Simulation summary

When Cu2GeTe3 in Cc is calculated with r2SCAN+rVV10, the elastic constant (C44) is 20.5 GPa, the elastic constant (C55) is 22.1 GPa, the elastic constant (C66) is 30.3 GPa, the elastic constant (C15) is 8.9 GPa, the elastic constant (C25) is -8.6 GPa and the elastic constant (C35) is 0.8 GPa.

When α-lithium praseodymium tungstate is calculated with r²SCAN, the elastic constant (C11) is 145 GPa, the elastic constant (C12) is 66.1 GPa, the elastic constant (C13) is 60.6 GPa, the elastic constant (C22) is 167 GPa, the elastic constant (C23) is 41.9 GPa and the elastic constant (C33) is 128 GPa.